DFT results

B2S2O9 [C2, monoclinic] by r²SCAN+rVV10 → isochoric specific heat at 298 K 0.752 J/(g K)
AgFe2GaTe4 [I-42m] by r²SCAN+rVV10 → isochoric specific heat at 298 K 0.240 J/(g K)
BaZnB2O5 [C2, monoclinic] by r2SCAN meta-GGA → isochoric specific heat at 298 K 0.479 J/(g K)
MgInAlTe4 [I-4, tetragonal] by r²SCAN+rVV10 → isochoric specific heat at 298 K 0.244 J/(g K)
Ba5Tm8Zn4O21 [I4/m, tetragonal] by r2SCAN meta-GGA → isochoric specific heat at 298 K 0.303 J/(g K)
TlPrTe2 [R-3m, rhombohedral] by r²SCAN+rVV10 → isochoric specific heat at 298 K 0.164 J/(g K)
K3Tm(PO4)2 [P21/m, monoclinic] by r2SCAN meta-GGA → isochoric specific heat at 298 K 0.528 J/(g K)
V2Fe3Ge2 [R3m, rhombohedral] by r2SCAN meta-GGA → isochoric specific heat at 298 K 0.373 J/(g K)
Ba3Sr9Al4O16F4 [P422, tetragonal] by r2SCAN meta-GGA → isochoric specific heat at 298 K 0.450 J/(g K)
CuSeO4·H2O [P-1] by r2SCAN meta-GGA → isochoric specific heat at 298 K 0.628 J/(g K)
LaBiO4 [C2/c, monoclinic] by r2SCAN meta-GGA → isochoric specific heat at 298 K 0.297 J/(g K)
Cs2CrO4 [Pnma] by r2SCAN meta-GGA → isochoric specific heat at 298 K 0.361 J/(g K)
lithium zinc germanate [Pmn21, orthorhombic] by r2SCAN meta-GGA → isochoric specific heat at 298 K 0.665 J/(g K)
Ga2Te3 [Cc] by r²SCAN+rVV10 → isochoric specific heat at 298 K 0.230 J/(g K)
Cu3Ni(OH)6Cl2 [R-3m] by r²SCAN+U → isochoric specific heat at 298 K 0.656 J/(g K)
PdGeSeS2 [C2/m, monoclinic] by r²SCAN+rVV10 → isochoric specific heat at 298 K 0.349 J/(g K)